formula & symmetry & method & cell volume V (Z = 2) [Å³] & volume per atom [Å³] \\
\hline
orthorhombic Mg$_6$BiSb & Amm2 & r²SCAN+rVV10 & 393.6 & 24.60 \\